Calculated properties

Within r2SCAN, monoclinic Hf3O12Pb4Ti (Pm, no. 6) (gap: own, wavelength: 589, thickness: 500) is found to have a theoretical offset of the absorption edge above Eg of 0.13 eV, a theoretical Kane energy at the minimum direct band gap of 3.42 eV, a refractive index n (λ = 589 nm) of 2.39 and a birefringence at a wavelength of 589 nm of 0.044.